crystal, space group, method, result
WMo3S8, Cmcm, rev-vdW-DF2, unit cell volume 857.9 Å³; number of formula units Z 4
rhombohedral stannous carbonate (SnCO3), R-3c, r2SCAN meta-GGA, unit cell volume (hexagonal axes) 423.9 Å³; number of formula units Z 6
TaMoRuCo4Rh, Amm2, MACE-MPA-0 (machine-learned potential), unit cell volume (16 atoms) 205.2 Å³
PdSe6Br2, P-1, rVV10, unit cell volume (9 atoms) 244.3 Å³
monoclinic SrCa3Pd4Cu2Ge6, Cm, r2SCAN meta-GGA, unit cell volume 631.9 Å³; number of formula units Z 2
tetragonal dicalcium magnesium disilicate (Ca2MgSi2O7), P-421m, rev-vdW-DF2, unit cell volume (Z = 2) 307.4 Å³
rhombohedral MnWO3, R-3, r2SCAN+U, "unit cell volume (hexagonal axes, Z = 6) 352.8 Å³; volume per atom 11.76 Å³"
rhombohedral Ca4SnO6, R-3c, r2SCAN+U, unit cell volume (hexagonal axes) 885.7 Å³; number of atoms in the cell 66